Computed values

- CrSeS (space group P-3m1): r2SCAN Curie-Weiss temperature θCW -1020 K
- NbCdF6 (space group Fm-3m): PET-MAD-S 1.6 (machine-learned potential) B0 67 GPa
- gallium monoarsenide (GaAs): vdW-DF3-opt2 ΔEf -0.3 eV/atom [experiment: formation enthalpy -74.1 kJ/mol (zincblende, 298.15 K)]
- ZrRb2H6 (space group Ama2): HSE06 calculated band gap Eg 4.0 eV
- Sn4InAs5 (space group R3m): r2SCAN+rVV10 energy above hull (E_hull) 106 meV/atom, cohesive energy 3.22 eV/atom, crystallographic density Dx 4.98 g/cm^3, formation enthalpy with spin-orbit coupling -0.039 eV/atom
- Yb(IO3)3·2H2O (space group P-1): r2SCAN+rVV10 modulus of rigidity 21.4 GPa, tensile modulus 53.1 GPa, Poisson's ratio ν 0.24, crystallographic density Dx 5.30 g/cm^3, bulk modulus B 31.5 GPa, A^U 1.1
- Zn3PdLa (space group Cmcm): r2SCAN optical absorption per unit volume of a small spherical particle in water between 400 and 700 nm 23 μm²/μm³, optical absorption per unit volume of a small spherical particle in water between 700 and 1350 nm 4.1 μm²/μm³
- IrCa3SrO6 (space group C2): r2SCAN MFA critical temperature Tc 45 K, Curie-Weiss temperature θCW -23 K, spin-wave bandwidth 32 meV, maximum magnon velocity 15 km s⁻¹, minimum magnon velocity v_min 1.1 km s⁻¹
- SrCa4CdSe6 (space group C2/m): PET-OMAD-S (machine-learned potential) average volume per atom 26 Å3/atom
- amorphous silicon boron aluminum zirconium oxide (Si0.39B0.28Al0.2Zr0.13O1.76): r2SCAN+rVV10 (remark: a learned potential made the glass) dens. 2.666 g/cm^3, tensile modulus 65.137 GPa, average cation coordination 3.986, mean bond length 1.690 Å, formation energy -2.964 eV/atom
- Ba2Mg3In2 (space group C2/m): r2SCAN mean atoms-in-molecules (AIM) basin volume for Ba 33.2 Å³, mean atoms-in-molecules (AIM) basin volume for Mg 18.2 Å³, mean atoms-in-molecules (AIM) basin volume for In 54.2 Å³
- GaPt2Ge (space group P21/m): r2SCAN CIELAB lightness L* 77, a* (CIELAB colour) -1, color parameter b* -2, C* 2
- GaVIr2 (space group P4/mmm): r2SCAN V-site Vzz 0.79 ×10²¹ V/m², V quadrupolar asymmetry parameter ηQ 0.34, modulus of the vanadium nuclear quadrupole coupling e²Qq/h 0.998 MHz, highest zero-field quadrupole resonance frequency of the V nuclei 0.211 MHz, Ga-site Vzz -2.88 ×10²¹ V/m², Ga quadrupolar asymmetry parameter ηQ 0.02
- SrCoZr2N4 (space group Cmcm): r2SCAN shifted to the HSE06 gap refractive index for 589 nm light polarised parallel to the a-axis 3.38, index of refraction for b-polarized light (589 nm) 3.00, refractive index at 589 nm for light polarized along c 2.40
- AgAlP2S6 (space group C2): r2SCAN and r2SCAN+rVV10 highest polar LO phonon frequency 584 cm^-1
- Ti2InS (space group R3m): r2SCAN S 3p PDOS per atom integrated over occupied states 4.4, occupied S 3p band centre relative to EF -6.33 eV
- Ge2Mo2O7 (space group C2/m): r2SCAN+U site magnetic moment (max.) 1.79 Bohr magnetons, magnetization 0.00 T
- a-Te-S-Ge-Sb (22 at.% S, 20 at.% Ge and 12 at.% Sb, balance Te): r2SCAN+rVV10 (remark: a learned potential made the glass) dens. 4.866 g/cm^3, tensile modulus 20.0 GPa, average coordination number 2.57, mean bond length 2.588 Å, formation energy -0.0588 eV/atom
- Co-B-W metallic glass (27 at.% B and 10 at.% W, balance Co): r2SCAN (remark: a learned potential made the glass) specific heat capacity in the harmonic approximation at 100 K 0.180 J g⁻¹ K⁻¹, specific heat capacity in the harmonic approximation at 150 K 0.256 J g⁻¹ K⁻¹, specific heat capacity in the harmonic approximation at 200 K 0.305 J g⁻¹ K⁻¹, specific heat capacity in the harmonic approximation at 250 K 0.337 J g⁻¹ K⁻¹, specific heat capacity in the harmonic approximation at 300 K 0.359 J g⁻¹ K⁻¹, specific heat capacity in the harmonic approximation at 400 K 0.384 J g⁻¹ K⁻¹
- Sn3BaO4 (space group P-62c), holes: HSE06+SOC S (600 K, doping 1e+18 cm⁻³) 645 μV K⁻¹, S (600 K, doping 1e+19 cm⁻³) 447 μV K⁻¹, S (600 K, doping 1e+20 cm⁻³) 252 μV K⁻¹, S (600 K, doping 1e+21 cm⁻³) 86 μV K⁻¹
- Ca3SiO(001)/ZrSe3(001) interface: r2SCAN+rVV10 W_sep 1.35 J m⁻², minimum distance across the interface d_min 2.95 Å
- Cu2In2TeS3 (space group C2), N on S's site, site 2b at 0 0.2 0.5, in the growth that favours it most: r2SCAN with HSE06 band edges defect formation energy at mid-gap 2.62 eV
- AcPuN3 (space group C2/m): r2SCAN shifted to the HSE06 gap refractive index (589 nm, nearly ⊥ bc plane) 3.13, index of refraction for b-polarized light (589 nm) 3.59, 589 nm refractive index for polarization 4° off the c-axis 3.77
- Fe2CaPN (space group Cmcm), at a temperature of 600 K: r2SCAN (remark: metallic, and in good metals electrons carry most of the heat; the lattice part leaves out scattering by electrons, so may be too high) κ_lat 7.5 W/m·K, lattice thermal conductivity κl in the absence of isotopic disorder 7.5 W/m·K, lattice thermal conductivity of a polycrystal with 100 nm grains 5.4 W/m·K, lattice thermal diffusivity (D_lat) 2.5 mm²/s, constant-volume heat capacity 2.97 MJ/(m³ K), heat-capacity-weighted mean anharmonic linewidth relative to frequency (%) 1.9
- a-WO3, N-for-O substitution, averaged over sites: HSE06 (remark: this method failed its lab check; a learned potential made the glass) Hubbard correlation energy U_eff of the center with charge 0 -1.04 eV
- SnPdMg2 (space group P63/mmc): r2SCAN modulus of the palladium nuclear quadrupole coupling e²Qq/h 52.1 MHz, highest zero-field quadrupole resonance frequency of the Pd nuclei 15.6 MHz, Sn-site Vzz 23.3 ×10²¹ V/m², Sn quadrupolar asymmetry parameter ηQ 0.00
- NiBa2Ge3 (space group Fmmm): r2SCAN partial DOS of Ba 5d states at EF per eV and Ba atom 0.57, partial DOS of Ni 3d states at EF per eV and Ni atom 1.07, partial DOS of Ge 4s states at EF per eV and Ge atom 0.014, partial DOS of Ge 4p states at EF per eV and Ge atom 0.58
- BaYAlTe4 (space group P21/m): r2SCAN+rVV10 Al-site Vzz 0.48 ×10²¹ V/m², Al quadrupolar asymmetry parameter ηQ 0.29, modulus of the aluminum nuclear quadrupole coupling e²Qq/h 1.71 MHz, highest zero-field quadrupole resonance frequency of the Al nuclei 0.504 MHz
- AmCe4O9 (space group Imm2): r2SCAN+U Drude plasma frequency 0.38 eV, √⟨v_F²⟩ 0.36 ×10⁵ m/s, ρ0λ product 133 ×10⁻¹⁶ Ω m², minimum plasma frequency 0.19 eV, largest principal plasma frequency 0.46 eV, ρλ product along the best axis 88.1 ×10⁻¹⁶ Ω m²
- PtRh2Zr (1 0 0) (space group P4/mmm), RhPt-terminated, with ZrRh beneath: r2SCAN work function Φ 4.8 eV
- CBrN (space group R3m): HSE06+D3 calculated band gap Eg 6.7 eV
- SnAl2NaP3 (space group R3m): HSE06 calculated band gap Eg 1.6 eV